Simulation summary

PtSmP in P-6m2, #187 by DFT (r2SCAN) -> unit cell volume 59.43 Å³, number of atoms in the cell 3
CrCuTe4 in P2/m by optPBE-vdW -> unit cell volume (Z = 1) 162.5 Å³
Pt3KP4 in P6/mmm, #191 by DFT (r2SCAN) -> cell volume V 184.4 Å³, number of atoms in the cell 8
TaHf3SiC in Aem2, #39 by MS-PBEl -> unit cell volume (Z = 4) 380.2 Å³
In4Fe2LuY in Amm2, #38 by DFT-PBEsol -> unit cell volume (Z = 2) 324.2 Å³
Ag2Au4La in I4/mmm, #139 by PET-MAD-S 1.6 (machine-learned potential) -> cell volume (14 atoms) 283.1 Å³
B2SO6 in P43212, #96 by PBE0 -> volume of the unit cell (Z = 4) 382.0 Å³
B2 RuV by PET-MAD-S 1.6 (machine-learned potential) -> cell volume (2 atoms) 26.76 Å³
MgPd4O8 in R-3m by hybrid DFT (HSE06) -> conventional cell volume (hexagonal axes, 39 atoms) 483.9 Å³
AgMgSe2O6 in C2/m, #12 by r2SCAN-L -> unit-cell volume (20 atoms) 293.7 Å³
antiperovskite TlTi3N by DFT (r2SCAN) -> unit cell volume 74.45 Å³, number of formula units Z 1, volume per atom 14.89 Å³
AlAuCl4 in R-3m, #166 by PBE+D3 -> unit cell volume (hexagonal axes, Z = 3) 396.6 Å³